First-principles data

We ran r²SCAN on Ca2Os3B5 [C2] and found that its unit cell volume is 279.4 Å³ and its number of formula units Z is 2.